## CaMg5Sb4 (space group P-3m1)
r2SCAN+rVV10 results
unit-cell volume: 270.2 Å³
number of formula units Z: 1
volume per atom: 27.02 Å³

## Ga2Al2PAs3 (space group P3m1)
PET-MAD-S 1.6 (machine-learned potential) results
unit-cell volume: 178.1 Å³
number of formula units Z: 1

## HfTi3Au4 (space group Fmm2)
HSE results
unit-cell volume: 564.9 Å³
number of atoms in the cell: 32

## N2SeSn4Te (space group P-6m2, #187)
PET-MAD-S 1.6 (machine-learned potential) results
unit-cell volume: 166.2 Å³
number of atoms in the cell: 8
volume per atom: 20.77 Å³

## CHgNi3 (space group Pm-3m, #221)
GGA-PBE results
unit-cell volume: 58.59 Å³
number of atoms in the cell: 5

## Hf2S3Te (space group P3m1, #156)
r2SCAN+rVV10 results
unit-cell volume (6 atoms): 147.5 Å³

## Li2HfBr6 (space group R-3)
r2SCAN+rVV10 results
unit-cell volume (hexagonal axes, 27 atoms): 713.9 Å³

## Al4S2SeTe (space group R3m, #160)
PBE+D3(BJ) results
unit-cell volume (hexagonal axes, 24 atoms): 582.0 Å³

## Ag3Sb (space group Pm-3m, #221)
r²SCAN results
unit-cell volume: 77.12 Å³
number of formula units Z: 1
volume per atom: 19.28 Å³

## Br6InRbSr2 (space group Pmn21, #31)
r2SCAN+rVV10 results
unit-cell volume (Z = 2): 722.8 Å³

## MoSi2-type PdTi2
r2SCAN+rVV10 results
unit-cell volume: 94.62 Å³
number of atoms in the cell: 6

## K2TiTeO6 (space group Fm-3m)
r²SCAN results
unit-cell volume (Z = 4): 476.8 Å³

## AsCrTi (space group P-62m, #189)
r²SCAN results
unit-cell volume (9 atoms): 125.0 Å³

## chalcopyrite CdGeP2 (space group I-42d)
PET-MAD-S 1.6 (machine-learned potential) results
unit-cell volume: 360.0 Å³
number of formula units Z: 4

## HLiO (space group Ama2, #40)
HSE results
unit-cell volume: 92.76 Å³
number of atoms in the cell: 12
volume per atom: 7.730 Å³

## GeSiW (space group I4mm, #107)
MACE-MPA-0 (machine-learned potential) results
unit-cell volume: 86.48 Å³
number of atoms in the cell: 6